| compound | symmetry | functional | result |
|---|---|---|---|
| cubic Ca2ScNbO6 | Fm-3m | DFT-r2SCAN | volume of the conventional unit cell (Z = 4) 515.0 Å³ |
| orthorhombic La3CuGe3 | Imm2 | DFT-r2SCAN | unit cell volume 350.6 Å³; number of atoms in the cell 14; volume per atom 25.04 Å³ |
| trigonal ZrCrMo4N6 | P3m1 | DFT-PBE | volume of the conventional unit cell 122.1 Å³; number of formula units Z 1 |
| monoclinic Bi2AuGeTe5 | P2/m | r2SCAN+rVV10 | conventional cell volume 583.7 Å³; number of atoms in the cell 18; volume per atom 32.43 Å³ |
| CsTaAs2O6 | Cm | DFT-r2SCAN | conventional cell volume 1450 Å³; number of atoms in the cell 80 |
| hexagonal ScCo6P4 | P-6m2 | DFT-r2SCAN | volume of the unit cell 124.1 Å³; number of formula units Z 1 |
| thortveitite-type indium germanate | - | PBE0 | unit-cell volume (Z = 2) 284.9 Å³ |
| orthorhombic BaNiPb2 | Cmcm | HSE03 | cell volume V (Z = 4) 452.3 Å³ |
| orthorhombic Nb2MoO8 | Cmm2 | PBEsol+U | cell volume (22 atoms) 306.6 Å³; volume per atom 13.94 Å³ |
| hexagonal Sc2Os3Si | P6_3/mmc | DFT-r2SCAN | unit cell volume (12 atoms) 192.2 Å³ |
| Pt4NiHg | P4/mmm | SevenNet-0 (machine-learned potential) | cell volume V 94.69 Å³; number of formula units Z 1 |
| rhombohedral Pb3Ge4S3Se4 | R3m | BLYP | cell volume V (hexagonal axes, 42 atoms) 1174 Å³ |
| tetragonal Li2BaSrCl6 | P4/mmm | PET-MAD-S 1.6 (machine-learned potential) | conventional cell volume 223.0 Å³; number of formula units Z 1 |
| orthorhombic Ho2Hg3Pb3 | Pmmm | DFT-r2SCAN | conventional cell volume 203.8 Å³; number of formula units Z 1 |
| orthorhombic cadmium telluride | Pbca | DFT-r2SCAN | unit cell volume (Z = 8) 592.1 Å³ |
| orthorhombic Rb2P3 | Fmmm | r2SCAN+rVV10 | cell volume (Z = 8) 1247 Å³; volume per atom 31.17 Å³ |
| trigonal LiAuB2Si2 | P-3m1 | DFT-PBEsol | cell volume 77.92 Å³; number of atoms in the cell 6 |
| RbAgC2 | P42/mmc | DFT-r2SCAN | cell volume 215.4 Å³; number of formula units Z 2 |
| trigonal Mg3HgZn2O6 | P3m1 | MACE-MPA-0 (machine-learned potential) | cell volume 157.1 Å³; number of formula units Z 1 |
| tetragonal Tm2BCN | I4mm | DFT-r2SCAN | unit cell volume (Z = 2) 129.6 Å³ |
| hexagonal TaWO4 | P-6m2 | rev-vdW-DF2 | cell volume V (6 atoms) 72.04 Å³ |
| orthorhombic CsFePO4·6H2O | Imm2 | r2SCAN+U | unit cell volume 508.5 Å³; number of atoms in the cell 50 |
| Ga4BPAs4 | Imm2 | DFT-r2SCAN | volume of the conventional unit cell 405.9 Å³; number of formula units Z 2 |
| orthorhombic BaMg2S3 | Immm | DFT-PBEsol | conventional cell volume 270.1 Å³; number of formula units Z 2 |
| Lu5Ni2In4 | Pbam | DFT-PBE | unit cell volume (22 atoms) 489.3 Å³ |
| monoclinic InSeO3F | P2_1/m | r2SCAN+rVV10 | cell volume V 177.7 Å³; number of formula units Z 2; volume per atom 14.81 Å³ |
| rhombohedral Zn2GaIn3O8 | R-3m | AM05 | conventional cell volume (hexagonal axes) 512.2 Å³; number of formula units Z 3 |
| cubic NiSiSe | P2_13 | DFT-PBE | unit cell volume 187.6 Å³; number of atoms in the cell 12 |
| hexagonal WGeSi | P-62m | optB88-vdW | conventional cell volume 141.5 Å³; number of atoms in the cell 9; volume per atom 15.72 Å³ |
| cubic Be4SeS3 | P-43m | PET-OMat-S (machine-learned potential) | unit cell volume 121.5 Å³; number of formula units Z 1 |
| triclinic HgCd3In2As2S4 | P1 | DFT-HSE06 | unit-cell volume 319.9 Å³; number of formula units Z 1; volume per atom 26.66 Å³ |
| tetragonal ScNiSi | P4/nmm | DFT-r2SCAN | unit-cell volume (Z = 2) 91.80 Å³; volume per atom 15.30 Å³ |